DFT-PBEsol predicts that RhTa [P2₁/m, monoclinic] has a conventional cell volume (4 atoms) of 62.15 Å³.